Calculated properties

[r2SCAN+rVV10] amorphous SnWInOx (Sn:W:In = 75:13:12) (remark: a learned potential made the glass): vibrational entropy at 300 K = 2.41 k_B per atom, zero-point energy = 69.3 meV/atom
[DFT (r2SCAN)] intermetallic BaSr2LaPt in No. 123: energy above hull = 72 meV/atom, cohesive energy = 3.50 eV/atom, states at Fermi level = 0.78 per eV per atom, unenhanced Sommerfeld coefficient = 9.15 mJ/(mol K²), density = 4.90 g/cm³, formation energy with spin-orbit coupling = -0.429 eV/atom
[DFT (r2SCAN)] WCo2Rh in Cmcm: energy above hull = 64 meV/atom, cohesive energy = 5.75 eV/atom, states at Fermi level = 0.51 per eV per atom, unenhanced Sommerfeld coefficient = 4.80 mJ/(mol K²), density = 13.45 g/cm³, formation energy with spin-orbit coupling = -0.029 eV/atom
[DFT (r2SCAN)] fluorapatite (Ca5(PO4)3F): isochoric heat capacity (50 K) = 57 J/(mol K), isochoric heat capacity (100 K) = 164 J/(mol K), isochoric heat capacity (200 K) = 294 J/(mol K), isochoric heat capacity (298 K) = 368 J/(mol K), isochoric heat capacity (600 K) = 464 J/(mol K), isochoric heat capacity (1000 K) = 500 J/(mol K); vs experiment: heat capacity = 752 J/(mol K) for Ca10(PO4)6F2 (fluorapatite, 298 K)
[DFT (r2SCAN)] nickel gallium boride (Ni21Ga2B6) in No. 225: energy above hull = 0.0 meV/atom, cohesive energy = 5.14 eV/atom, states at Fermi level = 0.53 per eV per atom, unenhanced Sommerfeld coefficient = 36.0 mJ/(mol K²), density = 8.55 g/cm³
[DFT (r2SCAN)] RhSnRuO6 in P42nm: energy above hull = 73 meV/atom, cohesive energy = 4.85 eV/atom, states at Fermi level = 0.25 per eV per atom, unenhanced Sommerfeld coefficient = 5.31 mJ/(mol K²), density = 7.00 g/cm³, formation energy with spin-orbit coupling = -1.287 eV/atom
[DFT (r2SCAN)] AgNi4Se8 in F-43m: energy above hull = 38 meV/atom, cohesive energy = 3.48 eV/atom, states at Fermi level = 0.55 per eV per atom, unenhanced Sommerfeld coefficient = 16.9 mJ/(mol K²), density = 6.15 g/cm³
[DFT (r2SCAN)] intermetallic Nb2MoAu in No. 123: energy above hull = 75 meV/atom, cohesive energy = 5.57 eV/atom, states at Fermi level = 0.88 per eV per atom, unenhanced Sommerfeld coefficient = 8.32 mJ/(mol K²), density = 11.53 g/cm³, formation energy with spin-orbit coupling = -0.116 eV/atom
[DFT (r2SCAN)] yttrium zirconium phosphide (YZrP2) in No. 123: energy above hull = 67 meV/atom, cohesive energy = 5.79 eV/atom, states at Fermi level = 0.32 per eV per atom, unenhanced Sommerfeld coefficient = 3.04 mJ/(mol K²), density = 4.92 g/cm³
[DFT (r2SCAN)] intermetallic ErV2Al20 in No. 227: vibrational entropy (50 K) = 30 J/(mol K), vibrational entropy (100 K) = 138 J/(mol K), vibrational entropy (200 K) = 382 J/(mol K), vibrational entropy (298 K) = 573 J/(mol K), vibrational entropy (600 K) = 948 J/(mol K), vibrational entropy (1000 K) = 1235 J/(mol K)
[DFT (r2SCAN)] zirconium telluride (Zr2Te) in No. 62: isochoric heat capacity (50 K) = 23.7 J/(mol K), isochoric heat capacity (100 K) = 51.9 J/(mol K), isochoric heat capacity (200 K) = 67.8 J/(mol K), isochoric heat capacity (298 K) = 71.4 J/(mol K), isochoric heat capacity (600 K) = 74.1 J/(mol K), isochoric heat capacity (1000 K) = 74.4 J/(mol K)
[DFT (r2SCAN)] gallium aluminum oxide (GaAlO3) in No. 155: volume at 300 K = 9.17 Å³/atom, density at 300 K = 5.24 g/cm³, static bulk modulus = 246 GPa, bulk modulus at 0 K = 238 GPa, bulk modulus at 300 K = 236 GPa, heat capacity at constant pressure at 300 K = 87.5 J/(mol K)
[PBEsol+DMFT] intermetallic Mg2Nb2Sc in No. 139: electronic heat capacity coefficient γ = 9.895 mJ/(mol K²)
[PBEsol+DMFT] dysprosium iron boride (DyFe3B2) in No. 191, +4.5% shear strain between [11-20] and [0001]: electronic heat capacity coefficient γ = 28.170 mJ/(mol K²)
[DFT (r2SCAN)] potassium europium vanadium oxide (K3EuV2O8) in No. 11: isochoric heat capacity (50 K) = 77 J/(mol K), isochoric heat capacity (100 K) = 160 J/(mol K), isochoric heat capacity (200 K) = 238 J/(mol K), isochoric heat capacity (298 K) = 276 J/(mol K), isochoric heat capacity (600 K) = 323 J/(mol K), isochoric heat capacity (1000 K) = 339 J/(mol K)
[DFT (r2SCAN)] intermetallic ScMgZr4 in No. 11: energy above hull = 108 meV/atom, cohesive energy = 4.67 eV/atom, states at Fermi level = 1.33 per eV per atom, unenhanced Sommerfeld coefficient = 18.78 mJ/(mol K²), density = 5.15 g/cm³
[r2SCAN+rVV10] uranium hafnium selenide (UHfSe4) in No. 12: cohesive energy = 5.39 eV/atom, states at Fermi level = 0.38 per eV per atom, unenhanced Sommerfeld coefficient = 5.34 mJ/(mol K²), density = 7.28 g/cm³, formation energy with spin-orbit coupling = -1.479 eV/atom
[DFT (r2SCAN)] intermetallic CaPb in No. 123: energy above hull = 0.0 meV/atom, cohesive energy = 3.11 eV/atom, states at Fermi level = 0.33 per eV per atom, unenhanced Sommerfeld coefficient = 1.54 mJ/(mol K²), density = 6.98 g/cm³, formation energy with spin-orbit coupling = -0.683 eV/atom; vs experiment: formation enthalpy = -119.66 kJ/mol (298 K)
[r2SCAN+DMFT at 600 K with a fixed double counting] ZrTiC in Pmmn, double counting: fixed, bands: r2scan, kelvin: 600: magnetic ions' share of the states at the poorer edge of the gap by DMFT, taken as 0 if there is no gap or a wide band sets it = 0.00 %, electronic heat capacity coefficient by DMFT = 1.86 mJ/(mol K²)
[DFT (r2SCAN)] intermetallic CoInSn in No. 70: energy above hull = 92 meV/atom, cohesive energy = 3.37 eV/atom, states at Fermi level = 0.50 per eV per atom, unenhanced Sommerfeld coefficient = 3.57 mJ/(mol K²), density = 8.85 g/cm³, formation energy with spin-orbit coupling = 0.087 eV/atom
[PBEsol+DMFT] intermetallic Hf4Ru3Co in No. 47, -0.5% biaxial strain in the (001) plane: electronic heat capacity coefficient γ = 17.008 mJ/(mol K²)
[r2SCAN+rVV10] PO2F in No. 19: vibrational entropy (50 K) = 8.4 J/(mol K), vibrational entropy (100 K) = 23.6 J/(mol K), vibrational entropy (200 K) = 50.4 J/(mol K), vibrational entropy (298 K) = 73.2 J/(mol K), vibrational entropy (600 K) = 124.8 J/(mol K), vibrational entropy (1000 K) = 170.4 J/(mol K)
[r2SCAN+rVV10] Zr4CTe5 in No. 12: energy above hull = 75 meV/atom, cohesive energy = 5.41 eV/atom, states at Fermi level = 0.53 per eV per atom, unenhanced Sommerfeld coefficient = 12.4 mJ/(mol K²), density = 6.78 g/cm³, formation energy with spin-orbit coupling = -0.991 eV/atom
[DFT (r2SCAN)] intermetallic Li4Cd2Sn in No. 166: energy above hull = 2 meV/atom, cohesive energy = 2.03 eV/atom, states at Fermi level = 0.22 per eV per atom, unenhanced Sommerfeld coefficient = 3.57 mJ/(mol K²), density = 4.76 g/cm³, formation energy with spin-orbit coupling = -0.356 eV/atom
[DFT (r2SCAN)] YZnGe in P63/mmc: energy above hull = 0.0 meV/atom, cohesive energy = 3.93 eV/atom, states at Fermi level = 0.18 per eV per atom, unenhanced Sommerfeld coefficient = 1.26 mJ/(mol K²), density = 6.24 g/cm³
[DFT (r2SCAN)] intermetallic Ru6Ga5Al in No. 65: energy above hull = 2 meV/atom, cohesive energy = 5.02 eV/atom, states at Fermi level = 0.86 per eV per atom, unenhanced Sommerfeld coefficient = 24.5 mJ/(mol K²), density = 10.11 g/cm³
[r2SCAN+rVV10] Ga3AsTeSe2 in No. 8: isochoric heat capacity (50 K) = 60.9 J/(mol K), isochoric heat capacity (100 K) = 114.8 J/(mol K), isochoric heat capacity (200 K) = 154.0 J/(mol K), isochoric heat capacity (298 K) = 164.5 J/(mol K), isochoric heat capacity (600 K) = 172.2 J/(mol K), isochoric heat capacity (1000 K) = 173.6 J/(mol K)
[DFT (r2SCAN)] intermetallic SrCa2MgNi in No. 123: energy above hull = 97 meV/atom, cohesive energy = 2.46 eV/atom, states at Fermi level = 0.57 per eV per atom, unenhanced Sommerfeld coefficient = 6.65 mJ/(mol K²), density = 2.63 g/cm³
[PBEsol+DMFT at 600 K with a fixed double counting] intermetallic Fe2Al9 in No. 14: magnetic ions' share of the states at the poorer edge of the gap by DMFT, taken as 0 if there is no gap or a wide band sets it = 0.00 %, electronic heat capacity coefficient by DMFT = 18 mJ/(mol K²)
[DFT (r2SCAN)] intermetallic Ru2IrGa4 in No. 139: energy above hull = 54 meV/atom, cohesive energy = 4.84 eV/atom, states at Fermi level = 0.20 per eV per atom, unenhanced Sommerfeld coefficient = 3.36 mJ/(mol K²), density = 10.67 g/cm³, formation energy with spin-orbit coupling = -0.386 eV/atom
[PBEsol+DMFT] intermetallic TiPtHg in No. 129: electronic heat capacity coefficient γ = 7.737 mJ/(mol K²)
[PBEsol+DMFT] V4Fe5Ga in P4/mmm: electronic heat capacity coefficient γ = 95.96 mJ/(mol K²)